| compound | space group | method | result |
|---|---|---|---|
| Sc7Co2Se2 | Imm2 | PBEsol+DMFT | electronic heat capacity coefficient γ 20.42 mJ/(mol K²) |
| Sc5RuAl2 | Pbam | r2SCAN | energy above hull 37 meV/atom; cohesive energy 4.63 eV/atom; states at Fermi level 0.66 per eV per atom; unenhanced Sommerfeld coefficient 12.40 mJ/(mol K²); density 3.93 g/cm³ |
| Ta5Ga3 | I4/mcm, #140 | r2SCAN+DMFT at 600 K with a fixed double counting | magnetic ions' share of the states at the poorer edge of the gap by DMFT, taken as 0 if there is no gap or a wide band sets it 0.00 %; electronic heat capacity coefficient by DMFT 11.04 mJ/(mol K²) |
| TiFeB2 | Amm2, #38 | PBEsol+DMFT | electronic heat capacity coefficient γ 34.752 mJ/(mol K²) |
| Pd4SnSi3 | Pm, #6 | r2SCAN | energy above hull 48 meV/atom; cohesive energy 4.67 eV/atom; states at Fermi level 0.26 per eV per atom; unenhanced Sommerfeld coefficient 4.88 mJ/(mol K²); density 8.15 g/cm³; formation energy with spin-orbit coupling -0.461 eV/atom |
| LaYRu2Si2 | P4mm, #99 | r2SCAN | energy above hull 11 meV/atom; cohesive energy 5.85 eV/atom; states at Fermi level 0.74 per eV per atom; unenhanced Sommerfeld coefficient 10.44 mJ/(mol K²); density 6.58 g/cm³ |
| La8RuRh2Pd | P2/m | r2SCAN | energy above hull 53 meV/atom; cohesive energy 4.88 eV/atom; states at Fermi level 0.91 per eV per atom; unenhanced Sommerfeld coefficient 25.9 mJ/(mol K²); density 6.34 g/cm³ |
| RhPSe | P2_13, #198 | r2SCAN | vibrational entropy (50 K) 2.7 J/(mol K); vibrational entropy (100 K) 15.6 J/(mol K); vibrational entropy (200 K) 46.2 J/(mol K); vibrational entropy (298 K) 70.8 J/(mol K); vibrational entropy (600 K) 119.4 J/(mol K); vibrational entropy (1000 K) 156.9 J/(mol K) |